Calculated properties

IrNa4O4 (I4/m, tetragonal), temperature: 300 by Boltzmann equation in the hybrid HSE06 -> average phonon broadening relative to mode frequency at room temperature from the BTE with the HSE06 hybrid functional 3.46 %, off-diagonal fraction κOD/κL at room temperature from phonon Boltzmann transport at the HSE06 level 6.69 %